| Formula | Space group | Method | Remark | Result |
|---|---|---|---|---|
| Zn3NiTi | P4/nmm | r2SCAN meta-GGA | - | cell volume V 270.2 Å³; number of atoms in the cell 20 |
| Ni3Sn-type lanthanum trialuminide | P6_3/mmc | PBE0 | - | cell volume V (Z = 2) 177.8 Å³; volume per atom 22.22 Å³ |
| GdSbO4 | P2/c | HSE06 hybrid DFT | - | cell volume V (12 atoms) 155.6 Å³; volume per atom 12.96 Å³ |
| AgCo2AlTe4 | I-42m | MACE-MPA-0 (machine-learned potential) | not the ground state | cell volume V (16 atoms) 444.9 Å³; volume per atom 27.81 Å³ |
| In5CoNd | P4/mmm | r2SCAN meta-GGA | - | cell volume V (7 atoms) 158.8 Å³ |
| In2Ga2PAs3 | R3m | GFN1-xTB (tight binding) | - | cell volume V (hexagonal axes, 24 atoms) 593.0 Å³ |
| Mg2SnO4 | P-3m1 | rigid-ion Morse (force field) | - | cell volume V 173.8 Å³; number of formula units Z 2 |
| GeTiO4 | P-42_1m | DFT (PBE) | - | cell volume V (12 atoms) 122.8 Å³ |
| MgErRbBr6 | P312 | r2SCAN+rVV10 | - | cell volume V 316.1 Å³; number of formula units Z 1 |
| FeAsP | Pmn21 | r2SCAN meta-GGA | - | cell volume V 82.62 Å³; number of formula units Z 2 |
| InGa5P6 | P3m1 | PET-OMAD-S (machine-learned potential) | - | cell volume V (12 atoms) 251.7 Å³ |
| K2Mg(CO3)2·4H2O | P21/c | r2SCAN+rVV10 | - | cell volume V (46 atoms) 457.7 Å³ |
| SnSrSeO6 | P312 | PBEsol+D3(BJ) | - | cell volume V (Z = 1) 123.4 Å³ |
| lithium metathiogermanate | Cc | optB88-vdW | - | cell volume V (Z = 4) 492.7 Å³ |
| Ga3BiO6 | Cmc2_1 | r2SCAN meta-GGA | - | cell volume V 1559 Å³; number of formula units Z 12; volume per atom 12.99 Å³ |
| AlCoCaO4 | P2_1/m | r2SCAN meta-GGA | - | cell volume V (Z = 2) 149.7 Å³; volume per atom 10.69 Å³ |